DFT results

formula, space group, system, method, remark, result
NbRu₃ intermetallic, #221, on the lattice of NbNi3, HSE06, -, min. optical phonon freq. at Γ (imag. as negative) 210.6 cm-1
gadolinium cobalt silicide GdCo₂Si₂, #123, on the lattice of GdIr2Si2, PBEsol, -, magnetic moment 0.11 μ_B/atom
yttrium nickel telluride Y₂Ni₂Te, #187, -, HSEsol+SOC, -, min. optical phonon freq. at Γ (imag. as negative) 46.42 cm-1
Hf₂ZrCo₃ intermetallic, #123, -, r2SCAN, -, E_f -0.38 eV per atom
Ca3Ag2Au9, Immm, -, r2SCAN, -, unscreened free-electron (Drude) plasma energy 4.30 eV; lowest of the three principal unscreened plasma energies 3.69 eV; lowest plasmon energy 7.80 eV; LSPR quality factor −ε′/ε″ (λ = 633 nm) 0.92; absorptance averaged over the solar spectrum in the opaque limit 33 %; visible light transmittance of a 10 nm film 40 %
K4Pa3UN8, R-3m, -, r2SCAN shifted to the HSE06 gap, -, refractive index at 589 nm (E ⊥ c) 2.45; refractive index n_c at 589 nm 2.08
Sr₆Co(CN₂)₂N₃, #18, at 300 K, r2SCAN, -, percentage ratio of third-order to harmonic forces under classical thermal sampling 18
indium gallium zinc oxide, #160, "(112̄0) facet, 6.6 Å film", r2SCAN, -, surface electron affinity (EA) 4.45 eV
NaCrAs2O7, C2, -, r2SCAN+U, -, effective electron mass at 26° to the ab-plane normal 1.4 m_e; electron effective mass along b 2.3 m_e; m_e* at 4° from [101̄] 3.7 m_e
GdGa18B5N24, P1, -, r2SCAN, -, energy relative to competing phases 218 meV atom⁻¹; atomisation energy per atom 4.82 eV per atom
Cu₂AlBSe₄, #82, -, r2SCAN+rVV10, -, harmonic average of the effective mass of holes over crystal directions 0.520 m_e
juangodoyite Na₂Cu(CO₃)₂, #14, -, r2SCAN, -, closest C–O contact distance 1.26 Å; closest Cu–O contact distance 1.93 Å; closest Na–O contact distance 2.33 Å
RhNiAl₂ intermetallic, #225, -, SevenNet-l3i5 (machine-learned potential), -, min. optical phonon freq. at Γ (imag. as negative) 156.8 cm-1
Ru4Al3B2, P4/mmm, -, r2SCAN, -, ratio of the second-largest to the largest principal plasma energy 0.67; fraction of incident solar radiation absorbed by a flat surface 52 %; luminous transmittance in daylight (200 nm film) 0.00 %; LSPR quality factor −ε′/ε″ (λ = 555 nm) 0.00; optical reflectance for 555 nm light 42 %; reflectance difference between polarizations at 555 nm 1 points
Nb₃SeI₃Cl₄, #156, -, r2SCAN+rVV10 shifted to the HSE06 gap, -, theoretical absorption onset relative to the band gap 0.04 eV; direct absorption edge (α = 10 μm⁻¹) 1.73 eV; α_dir(589 nm) 7.4 per μm; ideal solar conversion efficiency of a 0.5 micron thick PV cell without phonon-assisted absorption 29.0 %
palladium platinum sulfide PdPtS₂, #98, -, HSE06, -, theoretical minimum direct band gap 1.27 eV; density 8.11 g/cm3; energy relative to competing phases 0 meV atom⁻¹
CaY₂Ge₄O₁₂, #67, -, r2SCAN, -, electron polaron coupling constant α 2.42; E_b (electron polaron) 140 meV; electron effective mass including polaronic renormalisation 0.72 m_e; effective LO phonon energy ħω_LO 56 meV
CuIn₃P₂Te₂, #115, -, r2SCAN+rVV10, -, minimum site-exchange energy of two unlike atoms 0.45 eV
VFe₂Pd₄Pt₂ intermetallic, #12, -, MACE-MPA-0 (machine-learned potential), -, polycrystalline transverse sound velocity 2.457 km s⁻¹; θ_D from elastic constants 335.8 K
Ti₂O(PO₄)₂, #2, Liᵢ defect, r2SCAN with HSE06 band edges, further charges may be stable, 300 K emission peak width (FWHM) for capture of a VBM hole by the 0 charge state 0.76 eV
lanthanum iridium palladium silicide La₂IrPdSi₄, #38, -, r2SCAN, -, mean atoms-in-molecules (AIM) charge on La 1.54 e; mean atoms-in-molecules (AIM) charge on Ir -2.02 e; mean atoms-in-molecules (AIM) charge on Pd -1.18 e; mean atoms-in-molecules (AIM) charge on Si 0.03 e
hafnium manganese antimonide Hf₄MnSb₂, #140, -, r2SCAN+DMFT at 600 K with a fixed double counting, -, "magnetic-ion character at the poorer band edge in DMFT, set to 0 if gapless or if a wide band determines the gap 0.00 %"
zirconium copper phosphide Zr₄CuP, #124, -, r2SCAN, -, E_f -0.62 eV per atom
barium copper oxide Ba₂Cu₂O₅, #33, -, r2SCAN, -, elastic stiffness constant C44 14.6 GPa; elastic stiffness constant C55 35.0 GPa; elastic stiffness constant C66 14.5 GPa